First-principles data

Task: estimate the r2SCAN meta-GGA result for Ag2As3Se6 (C2/m).
Answer: reflectance (450 nm) 61 %, reflectance (550 nm) 55 %, reflectance (633 nm) 50 % and reflectance (650 nm) 49 %

Task: estimate the r2SCAN meta-GGA result for Hf3TiIn2C2 (No. 156).
Answer: reflectance (450 nm) 47 %, reflectance (550 nm) 51 %, reflectance (633 nm) 50 % and reflectance (650 nm) 50 %

Q: What does r2SCAN meta-GGA give for Pt3Sn (No. 194)?
A: The reflectance (450 nm) is 57 %, the reflectance (550 nm) is 55 %, the reflectance (633 nm) is 54 % and the reflectance (650 nm) is 54 %.

Task: estimate the r2SCAN meta-GGA result for Y5SiS4 (No. 87).
Answer: reflectance (450 nm) 25 %, reflectance (550 nm) 24 %, reflectance (633 nm) 17 % and reflectance (650 nm) 16 %

Q: What does r2SCAN meta-GGA give for SrIn2Al2 (No. 139)?
A: The reflectance (450 nm) is 70 %, the reflectance (550 nm) is 61 %, the reflectance (633 nm) is 60 % and the reflectance (650 nm) is 60 %.

Q: What does r2SCAN meta-GGA give for Ta5CuS (No. 216)?
A: The reflectance (450 nm) is 50 %, the reflectance (550 nm) is 49 %, the reflectance (633 nm) is 53 % and the reflectance (650 nm) is 53 %.

Task: estimate the r2SCAN meta-GGA result for Ca3Cu4Al2 (No. 12).
Answer: reflectance (450 nm) 64 %, reflectance (550 nm) 66 %, reflectance (633 nm) 63 % and reflectance (650 nm) 63 %

Task: estimate the r2SCAN meta-GGA result for ScZrGa4 (No. 44).
Answer: reflectance (450 nm) 54 %, reflectance (550 nm) 52 %, reflectance (633 nm) 53 % and reflectance (650 nm) 53 %

Q: What does r2SCAN meta-GGA give for Rb2AgPdF6 (No. 225)?
A: The reflectance (450 nm) is 33 %, the reflectance (550 nm) is 28 %, the reflectance (633 nm) is 8 % and the reflectance (650 nm) is 6 %.

Task: estimate the r2SCAN meta-GGA result for YMg3Ni8 (No. 160).
Answer: reflectance (450 nm) 50 %, reflectance (550 nm) 61 %, reflectance (633 nm) 63 % and reflectance (650 nm) 63 %

Task: estimate the r2SCAN meta-GGA result for MnAgZn (P4/nmm).
Answer: reflectance (450 nm) 57 %, reflectance (550 nm) 51 %, reflectance (633 nm) 62 % and reflectance (650 nm) 63 %

Q: What does r2SCAN meta-GGA give for Y2Pd3Ga4Al (P-4m2)?
A: The reflectance (450 nm) is 42 %, the reflectance (550 nm) is 54 %, the reflectance (633 nm) is 64 % and the reflectance (650 nm) is 64 %.

Task: estimate the r2SCAN meta-GGA result for Ce2Rh6H (No. 225).
Answer: reflectance (450 nm) 53 %, reflectance (550 nm) 44 %, reflectance (633 nm) 64 % and reflectance (650 nm) 65 %

Task: estimate the r2SCAN meta-GGA result for Sc12Ni6Te (No. 204).
Answer: reflectance (450 nm) 47 %, reflectance (550 nm) 52 %, reflectance (633 nm) 50 % and reflectance (650 nm) 49 %

Q: What does r2SCAN meta-GGA give for Mg6AuGa2 (No. 71)?
A: The reflectance (450 nm) is 59 %, the reflectance (550 nm) is 43 %, the reflectance (633 nm) is 70 % and the reflectance (650 nm) is 73 %.

Task: estimate the r2SCAN meta-GGA result for Sc2ZnIn (P4/mmm).
Answer: reflectance (450 nm) 49 %, reflectance (550 nm) 53 %, reflectance (633 nm) 54 % and reflectance (650 nm) 55 %